| Compound | Symmetry | Functional | Maximum local spin magnetic moment μ_spin within a sphere [Bohr magnetons] |
|---|---|---|---|
| tetragonal Sc5Co2Bi intermetallic | I4/mcm | r²SCAN | 0.90 |
| monoclinic C12H12CoN4O4 | C2/c | r²SCAN+rVV10 | 2.57 |